crystal & symmetry & case & theory & remark & result & experiment \\
\hline
NaCu₆ScO₈ & #200 & - & r2SCAN+U & - & bulk modulus 170 GPa & - \\
Y₄ScMg₃ & #123 & - & r2SCAN meta-GGA & - & E_form -0.06 eV/atom & - \\
InGaIrO₆ & #163 & - & r2SCAN shifted to the HSE06 gap & - & computed E_onset − Eg 0.10 eV; direct optical absorption onset E_onset at 10 μm⁻¹ 1.86 eV; absorption coefficient at 589 nm from direct transitions 22 per μm; ideal PCE at 0.5 μm absorber thickness (direct transitions only) 27.0 % & - \\
CaCuPtO₄ & #74 & - & r2SCAN+U & - & net spin moment 0.00 μB/atom & - \\
KDyO2 & R-3m & - & optB86b-vdW & - & density ρ 6.09 g/cm3; energy relative to competing phases -162 meV per atom & density 5.95 g/cm³ (α-NaFeO2 type, powder, directly measured, not X-ray density) \\
Mg₆Au₅Sn & #71 & - & r2SCAN meta-GGA & - & C11 137 GPa; C12 73.5 GPa; C13 39.6 GPa; C22 95.4 GPa; C23 76.3 GPa; C33 135 GPa & - \\
K2NiF4-type Ba₂SnO₄ & - & interstitial H (Hᵢ) & r2SCAN with HSE06 band edges & - & (+/-) transition level above the valence band 3.43 eV; (+/-) transition level below the conduction band 0.94 eV & - \\
La₂Ru₂I & #194 & - & r2SCAN+rVV10 & - & La-site Vzz -1.09 ×10²¹ V/m²; quadrupole asymmetry parameter for lanthanum 0.00; La quadrupolar coupling constant CQ (absolute value) 5.43 MHz; highest ν_NQR(La) 1.16 MHz; Ru-site Vzz 5.05 ×10²¹ V/m²; quadrupole asymmetry parameter for ruthenium 0.00 & - \\
La₄RuAu & #15 & - & r2SCAN meta-GGA & - & C46 2.0 GPa & - \\
B₂PSb & #115 & lattice parameters set to B₂PAs values & HSE06 hybrid DFT & - & computed bandgap energy 1.03 eV & - \\
MoAl3 & C2/m & at 300 K & r2SCAN meta-GGA & metallic, and in good metals electrons carry most of the heat; the lattice part leaves out scattering by electrons, so may be too high & lattice thermal conductivity 11 W m-1 K-1; lattice thermal conductivity κl in the absence of isotopic disorder 12 W m-1 K-1; lattice thermal conductivity including grain-boundary scattering (100 nm grains) 7.7 W m-1 K-1; lattice heat diffusivity 4.8 mm²/s; ρc_v 2.39 MJ/(m³ K); heat-capacity-weighted anharmonic linewidth (% of frequency) 0.67 & - \\
LiCO₂Br & #59 & - & r2SCAN+rVV10 shifted to the HSE06 gap & - & long-wavelength refractive index 1.64; high-frequency dielectric constant ε∞ 2.70; real part of the complex refractive index at 589 nm 1.66; optical anisotropy Δn in the long-wavelength limit 0.229; birefringence at 589 nm 0.238; Abbe number Vd 43 & - \\